First-principles data

crystal & symmetry & theory & result \\
\hline
BaInAsO & Pmc2$_1$, No. 26 & r²SCAN+rVV10 & unit cell volume 222.2 Å³; number of formula units Z 2 \\
Ga$_7$NP$_6$ & R3m, No. 160 & GFN1-xTB (tight binding) & unit cell volume (hexagonal axes) 892.2 Å³; number of atoms in the cell 42; volume per atom 21.24 Å³ \\
Ta5Si & R-3m & r²SCAN+D3(BJ)-ATM & conventional cell volume (hexagonal axes) 315.6 Å³; number of formula units Z 3 \\
RbFeF$_3$ & P$\bar{1}$, No. 2 & r²SCAN+U & unit cell volume (20 atoms) 308.8 Å³ \\